First-principles data

Within r2SCAN+rVV10, barium scandium protactinium sulfide (Ba2ScPaS6) in P21/c is found to have a m_h* (12° from c*) of 2.1 m0, a hole effective mass at 12° from the a axis of 3.0 m0 and a m_h* (∥ b) of 3.5 m0. C11H12N4O in C2/c was studied in r2SCAN+rVV10, where its effective mass of holes along c* equals 7.1 m0, its m_h* (∥ b) equals 9.2 m0 and its hole effective mass along the a axis equals 20 m0. Within r2SCAN+rVV10, cesium lithium bromide (Cs3Li2Br5) in Imm2 is found to have a hole eff. mass (c direction) of 0.81 m0, a hole effective mass along the a axis of 1.7 m0 and a m_h* (∥ b) of 21 m0. Within r²SCAN, CsBF4 in Pnma is found to have a m_h* (∥ b) of 22 m0, a hole eff. mass (c direction) of 34 m0 and a hole effective mass along the a axis of 42 m0.